We ran DFT-r2SCAN on Pd9CuAg2 (P4/mmm) and found that its unit cell volume is 180.1 Å³, its number of formula units Z is 1 and its volume per atom is 15.01 Å³. When Ba2Zn2AsSbF2 (P4mm) is calculated with PET-MAD-S 1.6 (machine-learned potential), the unit cell volume is 182.2 Å³ and the number of atoms in the cell is 8. When ZnPSe (Pmn21) is calculated with vdW-DF-cx, the unit cell volume is 117.9 Å³ and the number of formula units Z is 2. We ran DFT-HSE06 on PtSrO3 (P63/mmc) and found that its unit cell volume (10 atoms) is 140.5 Å³. When Al2Ge (P63/mmc) is calculated with SCAN+rVV10, the unit cell volume (6 atoms) is 131.7 Å³. When LaSb2O4Cl (P4/mmm) is calculated with DFT-PBEsol, the unit cell volume is 129.6 Å³ and the number of atoms in the cell is 8. When Ti3W (P21/m) is calculated with DFT-r2SCAN, the unit cell volume (8 atoms) is 134.5 Å³. When VTi2CN2 (Immm) is calculated with DFT-r2SCAN, the unit cell volume (12 atoms) is 113.8 Å³ and the volume per atom is 9.480 Å³. We ran r2SCAN+D4 on H3PO2 (Cmc21) and found that its unit cell volume (24 atoms) is 324.7 Å³. We ran DFT-r2SCAN on Fe2NbSc3Si4 (Cm) and found that its unit cell volume is 315.2 Å³ and its number of formula units Z is 2. We ran DFT-r2SCAN on VTi2MgLiC2O3 (R3m) and found that its unit cell volume (hexagonal axes) is 282.9 Å³ and its number of formula units Z is 3. When lead(II) chloride (Fm-3m) is calculated with DFT-PBEsol, the unit cell volume is 330.4 Å³ and the number of formula units Z is 4. We ran MACE-MPA-0 (machine-learned potential) on InCaRbP2 (P-4m2) and found that its unit cell volume is 171.7 Å³ and its number of formula units Z is 1. We ran r2SCAN+rVV10 on Ti3PtP2 (Pm) and found that its unit cell volume (72 atoms) is 1122 Å³ and its volume per atom is 15.58 Å³. When Ti2Ba3O7 (Imm2) is calculated with DFT-r2SCAN, the unit cell volume (Z = 2) is 344.2 Å³. We ran r2SCAN+rVV10 on LaIn2I5 (Amm2) and found that its unit cell volume is 1263 Å³ and its number of formula units Z is 4. We ran rVV10 on C5H8NO3PSe (P21/c) and found that its unit cell volume is 807.6 Å³, its number of formula units Z is 4 and its volume per atom is 10.63 Å³. When Sr2ZnO2I2 (C2/m) is calculated with DFT-r2SCAN, the unit cell volume (14 atoms) is 351.5 Å³. We ran MS0 on RuNb3Ti (R3m) and found that its unit cell volume (hexagonal axes) is 247.4 Å³ and its number of formula units Z is 3. We ran DFT-r2SCAN on Zr3MnSe6 (R-3) and found that its unit cell volume (hexagonal axes) is 701.4 Å³ and its number of formula units Z is 3. When alpha-titanium (P63/mmc) is calculated with WC, the unit cell volume is 33.42 Å³ and the number of atoms in the cell is 2. We ran MACE-MPA-0+D3(BJ) (machine-learned potential) on Ca3SeO6 (R-3) and found that its unit cell volume (hexagonal axes) is 371.9 Å³, its number of formula units Z is 3 and its volume per atom is 12.40 Å³. We ran DFT-PBEsol on IrO3 (R-3c) and found that its unit cell volume (hexagonal axes, 24 atoms) is 253.9 Å³. We ran rev-vdW-DF2 on GeBi3SbTe7 (P3m1) and found that its unit cell volume (Z = 1) is 397.4 Å³.